Simulation summary

According to r2SCAN, GeRu5Si2Zr2 (No. 127) has a hull distance of 11 meV/atom, a cohesive energy of 6.34 eV atom⁻¹, a density of states at the Fermi level of 0.26 per eV per atom, a bare electronic specific heat coefficient γ of 6.1 mJ/(mol K²) and a density ρ of 9.08 g/cm3. At the r2SCAN level, Cr6IrRh5 (No. 71) shows a cohesive energy of 4.77 eV atom⁻¹, a density of states at the Fermi level of 1.05 per eV per atom, a bare electronic specific heat coefficient γ of 29.8 mJ/(mol K²), a density ρ of 10.36 g/cm3 and a formation energy with SOC of -0.164 eV atom⁻¹. According to PBEsol, cadmium cyanamide (CdCN2) (No. 166) has a S_298.15 of 85.04 J/(mol K). According to r2SCAN+rVV10, a-Si-Y-La-O-N (cation ratio Si:Y:La = 71:20:9, N/(N+O) = 0.32) (remark: a learned potential made the glass) has a phonon entropy S_ph (T = 300 K) of 1.84 k_B per atom and a ZPVE of 93.8 meV/atom. At the PBEsol+DMFT level, NiPtTe10 (C2/m) shows a γ of 14.16 mJ/(mol K²). According to r2SCAN, NiSiTe (No. 29) has a vibrational entropy at 50 K of 6.0 J/(mol K), a vibrational entropy at 100 K of 24.3 J/(mol K), a vibrational entropy at 200 K of 60.3 J/(mol K), a vibrational entropy at 298 K of 86.4 J/(mol K), a vibrational entropy at 600 K of 136.2 J/(mol K) and a vibrational entropy at 1000 K of 174.0 J/(mol K). At the r2SCAN level, GaNi7 (No. 187) shows a hull distance of 45 meV/atom, a cohesive energy of 4.52 eV atom⁻¹, a density of states at the Fermi level of 1.33 per eV per atom, a bare electronic specific heat coefficient γ of 25.04 mJ/(mol K²) and a density ρ of 9.22 g/cm3. At the r2SCAN level, Ni2Si3W (No. 26) shows a hull distance of 47 meV/atom, a cohesive energy of 5.59 eV atom⁻¹, a density of states at the Fermi level of 0.21 per eV per atom, a bare electronic specific heat coefficient γ of 2.88 mJ/(mol K²), a density ρ of 8.33 g/cm3 and a formation energy with SOC of -0.363 eV atom⁻¹. According to r2SCAN, Cr8CuFe3S16 (No. 115) has a hull distance of 0.0 meV/atom, a cohesive energy of 4.26 eV atom⁻¹, a density of states at the Fermi level of 0.29 per eV per atom, a bare electronic specific heat coefficient γ of 19.3 mJ/(mol K²) and a density ρ of 3.93 g/cm3. According to PBEsol+DMFT, NbS5Te3V2W (No. 6) has a γ of 43.44 mJ/(mol K²). At the r2SCAN level, Y5Cu2 (C2/c) shows a hull distance of 18 meV/atom, a cohesive energy of 4.18 eV atom⁻¹, a density of states at the Fermi level of 0.85 per eV per atom, a bare electronic specific heat coefficient γ of 14.14 mJ/(mol K²) and a density ρ of 5.09 g/cm3. At the r2SCAN level, BN (F-43m) shows a C_V at 50 K of 0.0 J/(mol K), a C_V at 100 K of 0.8 J/(mol K), a C_V at 200 K of 6.6 J/(mol K), a C_V at 298 K of 15.8 J/(mol K), a C_V at 600 K of 35.2 J/(mol K) and a C_V at 1000 K of 43.8 J/(mol K). In experiments on it, the heat capacity is 16.6 J/(mol K) (cubic (β)). At the r2SCAN level, AgAlMg2S4 (No. 121) shows a vibrational entropy at 50 K of 28.0 J/(mol K), a vibrational entropy at 100 K of 73.6 J/(mol K), a vibrational entropy at 200 K of 159.2 J/(mol K), a vibrational entropy at 298 K of 224.8 J/(mol K), a vibrational entropy at 600 K of 354.4 J/(mol K) and a vibrational entropy at 1000 K of 454.4 J/(mol K). At the r2SCAN level, Zr5GeSb2 (I4/mcm) shows a hull distance of 1 meV/atom, a cohesive energy of 5.52 eV atom⁻¹, a density of states at the Fermi level of 0.58 per eV per atom, a bare electronic specific heat coefficient γ of 11.04 mJ/(mol K²), a density ρ of 7.55 g/cm3 and a formation energy with SOC of -0.843 eV atom⁻¹. According to r2SCAN+rVV10, quasi-harmonic to first order, at constant pressure, with the electrons' part, if any, Cl4Li2Mg (No. 227) has a C_P (r²SCAN, T = 300 K) of 166.6 J/(mol K). At the r2SCAN level, C3Sc2W2 (No. 12) shows a hull distance of 0.0 meV/atom, a cohesive energy of 7.20 eV atom⁻¹, a density of states at the Fermi level of 0.28 per eV per atom, a bare electronic specific heat coefficient γ of 4.55 mJ/(mol K²), a density ρ of 9.05 g/cm3 and a formation energy with SOC of -0.497 eV atom⁻¹. At the a learned potential, harmonic, on a structure that the potential relaxed and DFT didn't level, Ba3H12K2Mg2 (No. 166) shows an edge ratio ν_high/ν_low of the lowest-lying vibrational band gap predicted by an ML potential (1 for a gapless spectrum) of 1.27, a ZPE (MLIP) of 104.0 meV/atom and a vibrational entropy at 298 K from a machine-learning potential of 336 J/(mol K). At the r2SCAN level, In5Mg (No. 187) shows a cohesive energy of 2.29 eV atom⁻¹, a density of states at the Fermi level of 0.44 per eV per atom, a bare electronic specific heat coefficient γ of 6.18 mJ/(mol K²) and a density ρ of 6.50 g/cm3. At the PBEsol+DMFT level, a (001) slab of LiO3Ru (No. 62) (5.0 Å film) shows a γ of 11.025 mJ/(mol K²). According to r2SCAN, Zr–Ni metallic glass (66.7 at.% Zr and 33.3 at.% Ni) (remark: a learned potential made the glass) has a phonon entropy S_ph (T = 300 K) of 4.58 k_B per atom and a ZPVE of 25.8 meV/atom. At the r2SCAN level, Al3CrLa2 (No. 194) shows a hull distance of 36 meV/atom, a cohesive energy of 4.08 eV atom⁻¹, a density of states at the Fermi level of 0.32 per eV per atom, a bare electronic specific heat coefficient γ of 4.44 mJ/(mol K²) and a density ρ of 5.06 g/cm3. According to r2SCAN, Ti5VC4 (C2/m) has a hull distance of 109 meV/atom, a cohesive energy of 6.62 eV atom⁻¹, a density of states at the Fermi level of 0.67 per eV per atom, a bare electronic specific heat coefficient γ of 15.7 mJ/(mol K²) and a density ρ of 4.80 g/cm3. According to PBEsol+DMFT, Co7W (No. 139) has a γ of 79.160 mJ/(mol K²). According to r2SCAN, Mg54Ag17 (Immm) has a hull distance of 0.0 meV/atom, a cohesive energy of 2.12 eV atom⁻¹, a density of states at the Fermi level of 0.32 per eV per atom, a bare electronic specific heat coefficient γ of 54.0 mJ/(mol K²) and a density ρ of 3.61 g/cm3.